Computed values

Compound, Symmetry, Theory, Result
GaInSe3, "I4/mcm, #140", GGA-PBEsol, cell volume V 464.0 Å³; number of formula units Z 4
GaRhSc2, "P4/mmm, #123", r2SCAN meta-GGA, unit cell volume (4 atoms) 70.64 Å³; volume per atom 17.66 Å³
AlYO3, "Imma, #74", SevenNet-0 (machine-learned potential), cell volume (20 atoms) 208.8 Å³
Ga8As7Sb, "I-42m, #121", GGA-PBEsol, unit cell volume 747.7 Å³; number of formula units Z 2
UFe3B2, P6/mmm, r2SCAN meta-GGA, unit-cell volume 65.28 Å³; number of formula units Z 1
K3BAs2, "C2/c, #15", GGA-PBE, conventional cell volume (Z = 4) 767.5 Å³; volume per atom 31.98 Å³
Nb8TeS3, I4mm, r²SCAN+rVV10+SOC, unit cell volume 453.7 Å³; number of formula units Z 2
ScOH, Fddd, r²SCAN+rVV10, unit cell volume 533.3 Å³; number of atoms in the cell 48; volume per atom 11.11 Å³
Sr3AlGaAs4, C2, r2SCAN meta-GGA, volume of the conventional unit cell (Z = 4) 974.4 Å³; volume per atom 27.07 Å³
HgCdMg4S6, "P2/m, #10", GGA-PBEsol, unit cell volume (12 atoms) 220.5 Å³
LuRbS2, "R-3m, #166", PET-OMAD-S (machine-learned potential), "unit cell volume (hexagonal axes, 12 atoms) 305.1 Å³"
Co2N, "Pnnm, #58", GGA-PBEsol, unit-cell volume 52.86 Å³; number of atoms in the cell 6; volume per atom 8.810 Å³